| Compound | Case | Method | Remark | Dopant energy on the Ga sublattice deep inside GaN, relative to the primary interface site [eV] | Energy at the Ga site in the sixth atomic layer of GaN relative to the main interface site [eV] | Relative energy (substituting for Ga in atomic layer 3 of GaN, vs. main interface site) [eV] | Energy for Ga-site substitution in the second GaN atomic layer with respect to the main interfacial site [eV] | Site energy w.r.t. the main interface site (substituting for Ga, 1st GaN atomic layer) [eV] |
|---|---|---|---|---|---|---|---|---|
| Zn_Ga at the Pt(311)/GaN(10-10) interface | 2.02 × 10¹⁴ atoms per square centimeter | DFT-r2SCAN | an idealized interface; this method failed its lab check on Si and Ge | 1.22 | 1.09 | 0.73 | 0.42 | 0.00 |